Nb₂Pd (Fmmm), (100) face, thickness t = 9.0 Å
functional: r2SCAN
work function Φ: 3.83 eV

AuLa₃Rh, (110) slab, ~12 Å thick, indexed on the ordered crystal's axes, outermost La replaced by Ce
functional: PBEsol
work function Φ: 2.99 eV

Tb3ThN4 (Cmmm), (201) surface
functional: r2SCAN
work function Φ: 1.59 eV

LaIrRhAs2 (P4/nmm), (100) surface, 8.6 Å film
functional: HISS
work function Φ: 4.12 eV

La₃Y₂ (R3̄m), (101̄1) face, thickness t = 9.3 Å
functional: PBEsol
work function Φ: 3.11 eV

Ca₃PtZn₂ (Pnma), (001) face
functional: r2SCAN
work function Φ: 3.02 eV

N₂Pt₂Zr₃ (R3̄m), (101̄7) face
functional: r2SCAN
work function Φ: 3.31 eV

A15 IrMo₃, (321) face
functional: r2SCAN
work function Φ: 4.29 eV

TaMn3Pt12 (P4/mmm), (112) surface
functional: r2SCAN
work function Φ: 4.87 eV

Ni₆ScZn₆ (Immm), (011) face, spin-restricted
functional: r2SCAN
work function Φ: 4.42 eV

Au₂Nb (P6/mmm), (101̄0) face, thickness t = 4.0 Å
functional: TASK
work function Φ: 4.95 eV

Ag₃BaY₂ (P4/mmm), (110) face, thickness t = 5.2 Å
functional: HSE06
work function Φ: 2.70 eV

Fe₄RuTi₅ (P4/mmm), (110) face, thickness t = 4.2 Å
functional: HSE06
work function Φ: 4.28 eV

ZrTaC (C2/m), (201) surface
functional: r2SCAN
work function Φ: 3.83 eV

N₂ScTa (P6₃/mmc), (101̄3) face
functional: r2SCAN
work function Φ: 3.00 eV

Nb₂NiSi₂ (P4/mbm), (221) face, spin-restricted
functional: r2SCAN
work function Φ: 4.47 eV

Br₂SSc₂ (R3̄m), (0001) face
functional: r²SCAN+rVV10
work function Φ: 3.98 eV

Co₃FeSc₄ (I4/mmm), (100) face, thickness t = 8.7 Å
functional: PBEsol
work function Φ: 4.00 eV

Pd₃RhY₄ (Pmm2), (011) face, outermost layer Y, subsurface Pd, Pd, Y and Y
functional: r2SCAN
work function Φ: 3.42 eV

Mo₃Nb₄W₂ (P3̄m1), (112̄0) face, thickness t = 4.5 Å
functional: HSE06
work function Φ: 4.47 eV

Se₃SiY₄ (I4/mmm), (100) face, thickness t = 5.7 Å
functional: PBEsol
work function Φ: 3.22 eV

AuBa₂Pd₃Sb₄ (P4̄m2), (001) face, outermost layer a half-occupied layer of Ba, subsurface Sb
functional: r²SCAN+rVV10
work function Φ: 2.27 eV

Ga₂O₈V₃ (Cmce), (001) face, outermost layer V₂O₄, subsurface Ga
functional: r2SCAN
work function Φ: 4.85 eV